{"compound": "LuTiO3", "space_group": "Pnma, No. 62", "method": "r²SCAN+U", "F_vib(50 K) [meV per atom]": 62, "F_vib(100 K) [meV per atom]": 60, "F_vib(200 K) [meV per atom]": 51, "F_vib(298 K) [meV per atom]": 34, "F_vib(600 K) [meV per atom]": -56, "F_vib(1000 K) [meV per atom]": -231}
{"compound": "Al5Sb3Te3", "space_group": "Pmm2, No. 25", "method": "r²SCAN+rVV10", "F_vib(50 K) [meV per atom]": 34, "F_vib(100 K) [meV per atom]": 29, "F_vib(298 K) [meV per atom]": -24, "F_vib(600 K) [meV per atom]": -162, "F_vib(1000 K) [meV per atom]": -404}
{"compound": "Sc2O3", "space_group": "R-3c, No. 167", "method": "r2SCAN", "F_vib(50 K) [meV per atom]": 68, "F_vib(100 K) [meV per atom]": 68, "F_vib(200 K) [meV per atom]": 62, "F_vib(298 K) [meV per atom]": 49, "F_vib(600 K) [meV per atom]": -28, "F_vib(1000 K) [meV per atom]": -184}
{"compound": "ZrS3", "space_group": "P21/m, No. 11", "method": "r²SCAN+rVV10", "F_vib(50 K) [meV per atom]": 44, "F_vib(100 K) [meV per atom]": 42, "F_vib(200 K) [meV per atom]": 29, "F_vib(298 K) [meV per atom]": 6, "F_vib(600 K) [meV per atom]": -103, "F_vib(1000 K) [meV per atom]": -307}
{"compound": "Ag3CuF8", "space_group": "R-3m", "method": "r2SCAN", "F_vib(50 K) [meV per atom]": 42, "F_vib(100 K) [meV per atom]": 39, "F_vib(200 K) [meV per atom]": 25, "F_vib(298 K) [meV per atom]": 0.0, "F_vib(600 K) [meV per atom]": -116, "F_vib(1000 K) [meV per atom]": -327}
{"compound": "LiLa2HO3", "space_group": "Immm, No. 71", "method": "r2SCAN", "F_vib(50 K) [meV per atom]": 72, "F_vib(100 K) [meV per atom]": 70, "F_vib(200 K) [meV per atom]": 60, "F_vib(298 K) [meV per atom]": 42, "F_vib(600 K) [meV per atom]": -49, "F_vib(1000 K) [meV per atom]": -223}
{"compound": "PtSe2F", "space_group": "P-1", "method": "r²SCAN+rVV10", "F_vib(50 K) [meV per atom]": 33, "F_vib(100 K) [meV per atom]": 29, "F_vib(200 K) [meV per atom]": 10, "F_vib(600 K) [meV per atom]": -153, "F_vib(1000 K) [meV per atom]": -388}
{"compound": "Dy3CoGaSe7", "space_group": "P63, No. 173", "method": "r2SCAN", "F_vib(50 K) [meV per atom]": 24, "F_vib(100 K) [meV per atom]": 18, "F_vib(200 K) [meV per atom]": -6, "F_vib(298 K) [meV per atom]": -41, "F_vib(600 K) [meV per atom]": -194, "F_vib(1000 K) [meV per atom]": -455}
{"compound": "K5AuO2I2", "space_group": "Pbam", "method": "r²SCAN+rVV10", "F_vib(50 K) [meV per atom]": 27, "F_vib(100 K) [meV per atom]": 21, "F_vib(200 K) [meV per atom]": -4, "F_vib(298 K) [meV per atom]": -41, "F_vib(600 K) [meV per atom]": -194, "F_vib(1000 K) [meV per atom]": -457}
{"compound": "Mg3In2Se6", "space_group": "R3", "method": "r²SCAN+rVV10", "F_vib(50 K) [meV per atom]": 30, "F_vib(100 K) [meV per atom]": 25, "F_vib(200 K) [meV per atom]": 3, "F_vib(298 K) [meV per atom]": -30, "F_vib(600 K) [meV per atom]": -173, "F_vib(1000 K) [meV per atom]": -422}
{"compound": "Tm2Ni2Al", "space_group": "Immm", "method": "r2SCAN", "F_vib(50 K) [meV per atom]": 27, "F_vib(100 K) [meV per atom]": 22, "F_vib(200 K) [meV per atom]": 1, "F_vib(298 K) [meV per atom]": -32, "F_vib(600 K) [meV per atom]": -177, "F_vib(1000 K) [meV per atom]": -427}
{"compound": "A15 Zr3Sn", "space_group": "Pm-3n", "method": "r2SCAN", "F_vib(50 K) [meV per atom]": 23, "F_vib(100 K) [meV per atom]": 18, "F_vib(200 K) [meV per atom]": -6, "F_vib(298 K) [meV per atom]": -41, "F_vib(600 K) [meV per atom]": -193, "F_vib(1000 K) [meV per atom]": -455}
{"compound": "Ba2GeAs2", "space_group": "P21/c, No. 14", "method": "r²SCAN+rVV10", "F_vib(50 K) [meV per atom]": 21, "F_vib(100 K) [meV per atom]": 15, "F_vib(200 K) [meV per atom]": -12, "F_vib(298 K) [meV per atom]": -51, "F_vib(600 K) [meV per atom]": -213, "F_vib(1000 K) [meV per atom]": -487}
{"compound": "K2CaSi2O5(CO3)", "space_group": "P6322", "method": "r2SCAN", "F_vib(50 K) [meV per atom]": 88, "F_vib(100 K) [meV per atom]": 86, "F_vib(200 K) [meV per atom]": 76, "F_vib(298 K) [meV per atom]": 59, "F_vib(600 K) [meV per atom]": -24, "F_vib(1000 K) [meV per atom]": -187}
{"compound": "CaV2O5", "space_group": "Pmmn, No. 59", "method": "r²SCAN+U", "F_vib(50 K) [meV per atom]": 73, "F_vib(100 K) [meV per atom]": 72, "F_vib(200 K) [meV per atom]": 65, "F_vib(298 K) [meV per atom]": 50, "F_vib(600 K) [meV per atom]": -29, "F_vib(1000 K) [meV per atom]": -189}
{"compound": "CuMnGaSe3", "space_group": "Cm", "method": "r2SCAN", "F_vib(50 K) [meV per atom]": 27, "F_vib(100 K) [meV per atom]": 22, "F_vib(200 K) [meV per atom]": 0.0, "F_vib(298 K) [meV per atom]": -33, "F_vib(600 K) [meV per atom]": -179, "F_vib(1000 K) [meV per atom]": -431}
{"compound": "VSiF6", "space_group": "R-3, No. 148", "method": "r²SCAN+U", "F_vib(50 K) [meV per atom]": 71, "F_vib(100 K) [meV per atom]": 69, "F_vib(200 K) [meV per atom]": 61, "F_vib(298 K) [meV per atom]": 46, "F_vib(600 K) [meV per atom]": -37, "F_vib(1000 K) [meV per atom]": -201}
{"compound": "ordered Cd0.2Zn0.8O", "space_group": "I-4m2, No. 119", "method": "r2SCAN", "F_vib(50 K) [meV per atom]": 56, "F_vib(100 K) [meV per atom]": 53, "F_vib(200 K) [meV per atom]": 41, "F_vib(298 K) [meV per atom]": 20, "F_vib(600 K) [meV per atom]": -81, "F_vib(1000 K) [meV per atom]": -272}
{"compound": "MgHg3S4", "space_group": "P-43m", "method": "r²SCAN+rVV10", "F_vib(50 K) [meV per atom]": 30, "F_vib(100 K) [meV per atom]": 22, "F_vib(200 K) [meV per atom]": -4, "F_vib(298 K) [meV per atom]": -40, "F_vib(600 K) [meV per atom]": -193, "F_vib(1000 K) [meV per atom]": -456}
{"compound": "IrWO6", "space_group": "P21/c", "method": "r2SCAN", "F_vib(50 K) [meV per atom]": 73, "F_vib(100 K) [meV per atom]": 71, "F_vib(200 K) [meV per atom]": 63, "F_vib(298 K) [meV per atom]": 48, "F_vib(600 K) [meV per atom]": -33, "F_vib(1000 K) [meV per atom]": -196}
{"compound": "BiSnO2F", "space_group": "P21/m, No. 11", "method": "r2SCAN", "F_vib(50 K) [meV per atom]": 45, "F_vib(100 K) [meV per atom]": 42, "F_vib(200 K) [meV per atom]": 26, "F_vib(298 K) [meV per atom]": 1, "F_vib(600 K) [meV per atom]": -116, "F_vib(1000 K) [meV per atom]": -329}
{"compound": "Ba2Bi2O2Se3", "space_group": "C2/m, No. 12", "method": "r²SCAN+rVV10", "F_vib(50 K) [meV per atom]": 28, "F_vib(100 K) [meV per atom]": 22, "F_vib(200 K) [meV per atom]": -3, "F_vib(298 K) [meV per atom]": -39, "F_vib(600 K) [meV per atom]": -191, "F_vib(1000 K) [meV per atom]": -451}
{"compound": "La2Si2O7", "space_group": "P1", "method": "r2SCAN", "F_vib(50 K) [meV per atom]": 79, "F_vib(100 K) [meV per atom]": 78, "F_vib(200 K) [meV per atom]": 69, "F_vib(298 K) [meV per atom]": 53, "F_vib(600 K) [meV per atom]": -28, "F_vib(1000 K) [meV per atom]": -189}
{"compound": "CaBi(BO3)2", "space_group": "R-3, No. 148", "method": "r2SCAN", "F_vib(50 K) [meV per atom]": 88, "F_vib(100 K) [meV per atom]": 86, "F_vib(200 K) [meV per atom]": 77, "F_vib(298 K) [meV per atom]": 62, "F_vib(600 K) [meV per atom]": -19, "F_vib(1000 K) [meV per atom]": -177}
{"compound": "L21 YAu2In", "method": "r2SCAN", "F_vib(50 K) [meV per atom]": 14, "F_vib(100 K) [meV per atom]": 4, "F_vib(200 K) [meV per atom]": -31, "F_vib(298 K) [meV per atom]": -78, "F_vib(600 K) [meV per atom]": -266, "F_vib(1000 K) [meV per atom]": -576}
{"compound": "Mn2SnS4", "space_group": "Cmmm, No. 65", "method": "r2SCAN", "F_vib(50 K) [meV per atom]": 35, "F_vib(100 K) [meV per atom]": 32, "F_vib(200 K) [meV per atom]": 15, "F_vib(298 K) [meV per atom]": -12, "F_vib(600 K) [meV per atom]": -137, "F_vib(1000 K) [meV per atom]": -362}
{"compound": "MnTa4S8", "space_group": "P63/mmc", "method": "r2SCAN", "F_vib(50 K) [meV per atom]": 45, "F_vib(100 K) [meV per atom]": 43, "F_vib(200 K) [meV per atom]": 30, "F_vib(298 K) [meV per atom]": 7, "F_vib(600 K) [meV per atom]": -101, "F_vib(1000 K) [meV per atom]": -304}
{"compound": "Li2EuGeS4", "space_group": "I-42m", "method": "r2SCAN", "F_vib(50 K) [meV per atom]": 42, "F_vib(100 K) [meV per atom]": 39, "F_vib(200 K) [meV per atom]": 24, "F_vib(298 K) [meV per atom]": 0.0, "F_vib(600 K) [meV per atom]": -116, "F_vib(1000 K) [meV per atom]": -329}
{"compound": "Ba2MnTeO6", "space_group": "Fm-3m", "method": "r²SCAN+U", "F_vib(50 K) [meV per atom]": 55, "F_vib(100 K) [meV per atom]": 53, "F_vib(200 K) [meV per atom]": 41, "F_vib(298 K) [meV per atom]": 21, "F_vib(600 K) [meV per atom]": -79, "F_vib(1000 K) [meV per atom]": -269}
{"compound": "PdAu2F8", "space_group": "P21/c, No. 14", "method": "r2SCAN", "F_vib(50 K) [meV per atom]": 49, "F_vib(100 K) [meV per atom]": 46, "F_vib(200 K) [meV per atom]": 30, "F_vib(298 K) [meV per atom]": 6, "F_vib(600 K) [meV per atom]": -108, "F_vib(1000 K) [meV per atom]": -316}
{"compound": "Dy2Co(SO4)2(TeO3)2", "space_group": "P-1", "method": "r²SCAN+U", "F_vib(50 K) [meV per atom]": 79, "F_vib(100 K) [meV per atom]": 77, "F_vib(200 K) [meV per atom]": 66, "F_vib(298 K) [meV per atom]": 49, "F_vib(600 K) [meV per atom]": -38, "F_vib(1000 K) [meV per atom]": -206}
{"compound": "BeGeN2", "space_group": "I-42d", "method": "r2SCAN", "F_vib(50 K) [meV per atom]": 101, "F_vib(100 K) [meV per atom]": 101, "F_vib(200 K) [meV per atom]": 98, "F_vib(298 K) [meV per atom]": 90, "F_vib(600 K) [meV per atom]": 37, "F_vib(1000 K) [meV per atom]": -84}